Computed values

## RhCuS2 (#166), electrons as charge carriers
HSE06 + SOC results
Seebeck coefficient at 300 K (doping 1e+18 per cm³): -520 μV/K
Seebeck coefficient at 300 K (doping 1e+19 per cm³): -323 μV/K
Seebeck coefficient at 300 K (doping 1e+20 per cm³): -145 μV/K
Seebeck coefficient at 300 K (doping 1e+21 per cm³): -43 μV/K